{"compound": "InGeS3", "space_group": "C2/m", "method": "r2SCAN+D3(BJ)-ATM", "unit cell volume (20 atoms) [Å³]": 456.2, "volume per atom [Å³]": 22.81}
{"compound": "In3GaBi4", "space_group": "I-42m", "method": "r²SCAN", "unit cell volume [Å³]": 589.3, "number of atoms in the cell": 16, "volume per atom [Å³]": 36.83}
{"compound": "NiSiGe", "space_group": "Pmn2_1", "method": "LDA", "unit cell volume [Å³]": 83.86, "number of formula units Z": 2, "volume per atom [Å³]": 13.98}
{"compound": "Pd2AgSn4", "space_group": "C2/m", "method": "PET-OMAD-S (machine-learned potential)", "unit cell volume [Å³]": 301.8, "number of atoms in the cell": 14, "volume per atom [Å³]": 21.56}
{"compound": "BiThTe", "space_group": "P4/nmm", "method": "r2SCAN+rVV10", "unit cell volume (6 atoms) [Å³]": 186.5}
{"compound": "zincblende GaBi", "method": "PET-MAD-S 1.6 (machine-learned potential)", "unit cell volume (Z = 4) [Å³]": 256.9}
{"compound": "Na2LiYH6", "space_group": "P2_1/c", "method": "r²SCAN", "unit cell volume (Z = 2) [Å³]": 265.2}
{"compound": "KMnO4", "space_group": "Pnma", "method": "r2SCAN+U", "unit cell volume [Å³]": 375.8, "number of atoms in the cell": 24}
{"compound": "Li4Tb3Sn4", "space_group": "Immm", "method": "r²SCAN", "unit cell volume (22 atoms) [Å³]": 490.8}
{"compound": "PdTa2S4Se2", "space_group": "C2/m", "method": "rVV10", "unit cell volume [Å³]": 377.4, "number of atoms in the cell": 18}
{"compound": "wurtz-stannite Ag2CdGeS4", "method": "r²SCAN", "unit cell volume (Z = 2) [Å³]": 367.6}
{"compound": "ZrTi2Re8Al", "space_group": "P3m1", "method": "r²SCAN", "unit cell volume [Å³]": 196.0, "number of formula units Z": 1, "volume per atom [Å³]": 16.33}
{"compound": "Be2BCON3", "space_group": "P1", "method": "rev-vdW-DF2", "unit cell volume [Å³]": 73.36, "number of formula units Z": 1, "volume per atom [Å³]": 9.170}
{"compound": "ZrNF", "space_group": "R-3m", "method": "rev-vdW-DF2", "unit cell volume (hexagonal axes, 18 atoms) [Å³]": 240.5}
{"compound": "Ca2ZnCoSi4O12", "space_group": "C2", "method": "rigid-ion Morse (force field)", "unit cell volume [Å³]": 448.1, "number of formula units Z": 2}
{"compound": "La2Ni2AsP", "space_group": "P-6m2", "method": "r²SCAN", "unit cell volume (6 atoms) [Å³]": 119.1}